Calculated properties

rock-salt ZrAs was studied in DFT (PBE), where its conventional cell volume (Z = 4) equals 163.1 Å³.

Within r2SCAN+rVV10, NaH2SeI [Pmma] is found to have a conventional cell volume (10 atoms) of 246.5 Å³ and a volume per atom of 24.65 Å³.

Within r2SCAN+SOC, BaInAl [I4/mmm] is found to have a conventional cell volume of 382.6 Å³ and a number of formula units Z of 4.

Within MACE-MPA-0 (machine-learned potential), CoIrSi4 [P4/mmm] is found to have a conventional cell volume (Z = 1) of 85.20 Å³ and a volume per atom of 14.20 Å³.

Ga2VI8 [C2/m] was studied in r2SCAN+U+rVV10, where its conventional cell volume (Z = 2) equals 844.8 Å³ and its volume per atom equals 38.40 Å³.

2H-GaAs was studied in DFT (PBEsol), where its conventional cell volume (4 atoms) equals 90.65 Å³.

Within DFT (PBE), Dy2Co7BC2 [P6/mmm] is found to have a conventional cell volume (24 atoms) of 271.2 Å³ and a volume per atom of 11.30 Å³.

Sc₃Mg [P6₃/mmc] was studied in DFT (PBEsol), where its conventional cell volume equals 186.4 Å³ and its number of formula units Z equals 2.

Y₂ScTe₄ [C2/m] was studied in DFT (PBEsol), where its conventional cell volume (14 atoms) equals 426.0 Å³.

Within PET-OMat-S (machine-learned potential), FeCoNi₂ [Pmm2] is found to have a conventional cell volume of 44.11 Å³ and a number of formula units Z of 1.

Within PBE+D3(BJ), TiNb₂S₄Se₂ [P3̄m1] is found to have a conventional cell volume (9 atoms) of 171.0 Å³.

ordered Y₃Au₂Al₀.₅Ga₀.₅ [Cmmm] was studied in r2SCAN meta-GGA, where its conventional cell volume equals 555.0 Å³, its number of atoms in the cell equals 24 and its volume per atom equals 23.12 Å³.

W₃₁Mo [Fm3̄m] was studied in r2SCAN meta-GGA, where its conventional cell volume equals 2034 Å³ and its number of formula units Z equals 4.

La₆In₅Al [Immm] was studied in r2SCAN meta-GGA, where its conventional cell volume (24 atoms) equals 731.3 Å³.

ZrO₂ [C2/m] was studied in DFT (PBE), where its conventional cell volume (Z = 8) equals 362.4 Å³.

Within DFT-LDA, C₄H₁₀F₄SnS₂ [P2₁/c] is found to have a conventional cell volume (Z = 4) of 809.8 Å³.